DFT results

Co3Al9Si (P63/mmc) by DFT-r2SCAN → plasma frequency 3.6 eV, root-mean-square Fermi velocity 0.53 ×10⁶ m/s, N_↑(EF) + N_↓(EF) 0.23 per eV per atom, electron-phonon coupling strength 0.21, transport EPC parameter 0.20, phonon energy at which the cumulative transport electron-phonon coupling reaches half its total 30 meV
tetragonal SrAl₄ intermetallic (I4/mmm, No. 139) by DFT-r2SCAN → a-axis plasma energy 5.1 eV, plasma frequency ωp along c 2.4 eV
orthorhombic ZrCuGe (zirconium copper germanide) (Pnma, No. 62) by DFT-r2SCAN → plasma frequency 3.1 eV, root-mean-square Fermi velocity 0.39 ×10⁶ m/s, N_↑(EF) + N_↓(EF) 0.40 per eV per atom, electron-phonon coupling strength 0.28, transport EPC parameter 0.30, phonon energy at which the cumulative transport electron-phonon coupling reaches half its total 18 meV
cubic Ti₃Al₂O (titanium aluminum oxide) (P4₁32, No. 213) by DFT-r2SCAN → plasma frequency 1.6 eV, root-mean-square Fermi velocity 0.17 ×10⁶ m/s, N_↑(EF) + N_↓(EF) 0.46 per eV per atom, electron-phonon coupling strength 0.33, transport EPC parameter 0.32, phonon energy at which the cumulative transport electron-phonon coupling reaches half its total 30 meV